Simulation summary

Y6Sb2TeSe3 [C2/m] | r²SCAN+rVV10 | E_form -1.76 eV atom⁻¹
Ag-Cu-Sn compound Ag3Cu3Sn2 [R3m, rhombohedral] | SCAN (remark: doubtful: it includes the strain energy of another functional's geometry) | E_form 0.10 eV atom⁻¹
calcium copper chloride CaCuCl4 [P21/c, monoclinic] | r²SCAN+U+rVV10 | E_form -1.69 eV atom⁻¹
gold indium oxide AuIn3O6 [C2/m, monoclinic] | HSE06 | E_form -0.92 eV atom⁻¹
Be2Zr [P6/mmm] | LAK | E_form -0.21 eV atom⁻¹
CrRu3B8 [P-6m2] | PBEsol | E_form -0.34 eV atom⁻¹
tin sulfide SnS2 [R-3m, rhombohedral] | r²SCAN+rVV10 | E_form -0.52 eV atom⁻¹ [measured: SnS2 (CdI2 type, P-3m1): formation enthalpy = -148 kJ/mol]
strontium calcium indium oxide SrCaIn4O8 [R3m, rhombohedral] | r²SCAN | E_form -2.15 eV atom⁻¹
lead tin sulfide Pb4Sn3S7 [Imm2, orthorhombic] | HSE06 (remark: doubtful: it includes the strain energy of another functional's geometry) | E_form -0.47 eV atom⁻¹
Ag2B [P63/mmc] | AM05 | E_form 0.70 eV atom⁻¹
Y3FeC4 [Immm] | r²SCAN | E_form -0.29 eV atom⁻¹
barium magnesium aluminum arsenide Ba2MgAl2As4 [C2/m, monoclinic] | r²SCAN+rVV10 | E_form -1.01 eV atom⁻¹